First-principles data

Within r²SCAN+rVV10, the Rh(111)/Sc₂Si₂O₇(110) interface (remark: this method failed a lab check: a work of adhesion's change between two substrates) is found to have an interfacial work of separation of 1.12 J/m2, a work of adhesion (limited to the metal's work of cohesion) of 1.12 J/m2 and a wetting angle θ of 125 deg.

Within DFT (r2SCAN), monoclinic CoMnCe₂Sb₂O₂ in Pm, no. 6 is found to have a calculated electronic band gap of 0.00 eV.

orthorhombic GaNi₃Ca₃ in Cmcm, no. 63 was studied in DFT (r2SCAN), where its Drude plasma frequency equals 3.20 eV, its RMS Fermi velocity equals 3.91 ×10⁵ m/s, its interconnect figure of merit ρλ equals 20.1 ×10⁻¹⁶ Ω m², its minimum plasma frequency equals 2.15 eV, its maximum plasma energy ħω_p equals 4.18 eV and its resistivity scaling figure of merit ρλ for the best axis equals 13.2 ×10⁻¹⁶ Ω m².

KGaZrCl6 in P42nm was studied in r²SCAN+rVV10, where its electron band mass equals 8.20 m0.

Within r²SCAN+rVV10, the 1L ZrSe₂/IrO₂(110) interface is found to have a rigid work of separation of 0.412 J/m2, an interlayer spacing at the contact of 2.207 Å, a WF of the contact of 5.981 eV and a vacuum level (VL) shift due to the added sheet of -0.378 eV.

Within DFT (r2SCAN), a (100)-oriented orthorhombic RhCoFe₂ surface in Pmma, no. 51 is found to have a work function Φ of 4.80 eV.

Within DFT (r2SCAN), monoclinic Sn₂Rb₂CsF₇ in C2/m, no. 12 is found to have an E(VB) − E(VB−1) of 0.45 eV.

orthorhombic Sc₃As₂S in Immm, no. 71 was studied in DFT (r2SCAN), where its rms vibrational amplitude of Sc in the a direction at 298 K equals 0.081 Å, its rms displacement u_rms of Sc along [010] at T = 298 K equals 0.081 Å, its Sc c-axis RMS displacement at 298 K equals 0.080 Å, its rms vibrational amplitude of As in the a direction at 298 K equals 0.071 Å, its rms displacement u_rms of As along [010] at T = 298 K equals 0.070 Å and its As c-axis RMS displacement at 298 K equals 0.071 Å.

triclinic CuAg₂SeO₄ in P1̄, no. 2 was studied in r²SCAN+rVV10, where its net spin moment equals 0.00 Bohr magnetons per atom.

Within DFT (r2SCAN), tetragonal InPd₂Gd₂ in P4/mbm, no. 127 is found to have a principal component of the electric field gradient at the gadolinium site of 6.13 ×10²¹ V/m², an asymmetry parameter of the electric field gradient at Gd of 0.03, a magnitude of CQ(Gd) of 188 MHz, a maximum gadolinium nuclear quadrupole resonance (NQR) frequency of 94.2 MHz, a principal component of the electric field gradient at the palladium site of 12.0 ×10²¹ V/m² and an asymmetry parameter of the electric field gradient at Pd of 0.41.

trigonal molybdenum sulfoselenide in P3̄m1, no. 164 was studied in r²SCAN+rVV10, where its highest phonon frequency ω_max equals 446 cm-1, its phonon band center equals 248 cm-1, its Debye temperature ΘD based on the mean phonon frequency ⟨ω⟩ equals 476 K, its maximum phonon gap equals 41 cm-1, its energy of zero-point lattice vibrations equals 46.1 meV atom⁻¹ and its heat capacity per unit mass at constant volume and 298 K equals 0.317 J/(g K).

Within DFT (r2SCAN), a random alloy of Cu₃Sb₀.₃₇₅As₀.₆₂₅S₄ in I4̄2m, no. 121 is found to have a mean nearest-neighbor Sb–S bond distance of 2.42 Å and a mean nearest-neighbor As–S bond distance of 2.27 Å.

Within r²SCAN+rVV10, the 121Sb Mössbauer spectrum of Ca6SbAs2I3 in C2/m is found to have an antimony isomer shift referenced to InSb of 1.68 mm/s, an electric quadrupole interaction parameter eQV_zz for antimony of -1.84 mm/s, a principal component of the electric field gradient at the antimony site of 4.19 ×10²¹ V/m² and an asymmetry parameter of the electric field gradient at Sb of 0.03.

Within r²SCAN+rVV10, the Pd(111)/PbWO₄(001) interface (remark: this method failed a lab check: a work of adhesion's change between two substrates) is found to have an interfacial work of separation of 0.880 J/m2, a work of adhesion (limited to the metal's work of cohesion) of 0.876 J/m2 and a wetting angle θ of 122 deg.

Within r²SCAN+U, orthorhombic Fe₂Cu₄Y₂Sr₄O₁₅ in Fmmm, no. 69 is found to have a convex hull distance ΔE_hull of 36 meV atom⁻¹ and a ρ of 5.71 g/cc.

orthorhombic In₂CuSr in Cmcm, no. 63 was studied in DFT (r2SCAN), where its Sr 4d partial density of states at the Fermi level per eV per Sr atom equals 0.42, its Cu 3d partial density of states at the Fermi level per eV per Cu atom equals 0.073, its In 5s partial density of states at the Fermi level per eV per In atom equals 0.068 and its In 5p partial density of states at the Fermi level per eV per In atom equals 0.36.